Calculated properties

Nb₄O₅ in P4₂/nmc, tetragonal was studied in PBEsol+DMFT at 600 K, paramagnetic, where its DMFT mass enhancement equals 1.14, its DMFT Sommerfeld coefficient Cel/T per formula unit equals 4.9 mJ/(mol K²), its DMFT instantaneous local magnetic moment equals 1.577 μ_B, its long-time local moment from DMFT equals 0.08 μ_B and its paramagnetic DMFT band gap equals 0.0 eV.